| Crystal | Space group | System | Functional | Remark | Result |
|---|---|---|---|---|---|
| edgarite (FeNb3S6) | - | zinc atom occupying an iron lattice site, substituted fraction x = 1/4 | r2SCAN | doubtful: the run may have ended in a false, metastable or unconverged electronic or spin state | density of states within about 0.4 eV of the Fermi energy 0.265 states/eV per atom; near-E_F spin polarization 35.94 %; net spin magnetic moment per cell 2.732 μB; maximum local spin moment 1.432 μB |
| Ga2Ag3Cu3Ca4 | R-3m | periodic 2/2 multilayer | r2SCAN | - | density of states within about 0.4 eV of the Fermi energy 0.458 states/eV per atom |
| Si6C5Ge | P-4m2 | neutral lithium at an interstitial site, supercell of 48 atoms | TM | - | density of states within about 0.4 eV of the Fermi energy 0.100 states/eV per atom |
| AuNi4Tb | F-43m | neutral missing terbium atom, supercell of 24 atoms | HISS | - | density of states within about 0.4 eV of the Fermi energy 0.338 states/eV per atom; near-E_F spin polarization -10.38 %; net spin magnetic moment per cell 30.34 μB; maximum local spin moment 5.913 μB |
| LaIrAl6 | P4/mmm | neutral Al interstitial, 32-atom cell | OFR2 | - | density of states within about 0.4 eV of the Fermi energy 0.324 states/eV per atom |
| GaAl5Ag9 | R3 | - | r2SCAN | doubtful | density of states within about 0.4 eV of the Fermi energy 0.252 states/eV per atom |
| ordered Sr0.5Ca1.5Zn | P4mm | neutral missing strontium atom, supercell of 24 atoms | HSE06 | - | density of states within about 0.4 eV of the Fermi energy 0.723 states/eV per atom |
| PbTi4N2 | Cmcm | using the Ti4GeN2 cell parameters | PBEsol | - | density of states within about 0.4 eV of the Fermi energy 0.461 states/eV per atom |
| Al3PtRh2 | P4/mmm | - | optB86b-vdW | - | density of states within about 0.4 eV of the Fermi energy 0.428 states/eV per atom |
| Ba2Br5 | Ibam | -0.75% (001) biaxial strain | PBEsol | - | density of states within about 0.4 eV of the Fermi energy 0.204 states/eV per atom; strain energy 0.656 meV atom⁻¹; half-trace of the in-plane stress tensor (compression negative) -0.461 GPa |
| Ga2CoIr | P4/mmm | copper atom occupying a cobalt lattice site, substituted fraction x = 1/8 | r2SCAN | - | density of states within about 0.4 eV of the Fermi energy 0.289 states/eV per atom; near-E_F spin polarization 10.36 %; maximum local spin moment 1.097 μB |
| Pd3Ag2Sn | P2/m | - | PBEsol | - | density of states within about 0.4 eV of the Fermi energy 0.331 states/eV per atom |